Simulation summary

| formula | space group | method | remark | K/μ | longitudinal wave speed cL [km s⁻¹] | shear sound velocity [km s⁻¹] | vm [km s⁻¹] | Debye characteristic temperature [K] | κph,min [W m-1 K-1] |
|---|---|---|---|---|---|---|---|---|---|
| Sn2TaNbS4 | P-6m2 | r²SCAN | metallic, and in good metals electrons carry most of the heat | 2.36 | 4.40 | 2.29 | 2.56 | 276 | 0.66 |
| Ca2FeTeO6 | P-1 | r²SCAN+U | - | 2.66 | 6.46 | 3.23 | 3.63 | 470 | 1.4 |
| Ca3RuO6 | P21/c | r²SCAN | - | 2.25 | 7.03 | 3.71 | 4.15 | 531 | 1.5 |
| SrMgVF6 | P-31c | r²SCAN+U | - | 2.61 | 5.53 | 2.79 | 3.12 | 384 | 1.1 |
| Ba2NiCu3Si2 | P3m1 | r²SCAN | metallic, and in good metals electrons carry most of the heat | 2.35 | 4.31 | 2.24 | 2.51 | 272 | 0.65 |
| SrVF4 | C2/c | r²SCAN+U | - | 2.35 | 5.19 | 2.70 | 3.02 | 369 | 0.99 |
| Nb4Zn5 | I4/mmm | r²SCAN | metallic, and in good metals electrons carry most of the heat | 4.93 | 4.61 | 1.84 | 2.09 | 246 | 0.73 |
| Sr3In4 | Immm | r²SCAN | metallic, and in good metals electrons carry most of the heat | 1.40 | 3.40 | 2.05 | 2.27 | 210 | 0.40 |
| MgAg6Zn | P4/mmm | r²SCAN | metallic, and in good metals electrons carry most of the heat | 3.32 | 3.86 | 1.79 | 2.02 | 234 | 0.63 |
| C14H8Ag2N8 | P-1 | r²SCAN+rVV10 | - | 2.75 | 3.76 | 1.86 | 2.09 | 281 | 0.85 |
| BaRhF5 | P212121 | r²SCAN | - | 2.34 | 3.95 | 2.06 | 2.31 | 284 | 0.77 |
| TaPd5 | Cmmm | r²SCAN | metallic, and in good metals electrons carry most of the heat | 2.51 | 4.86 | 2.48 | 2.78 | 334 | 0.89 |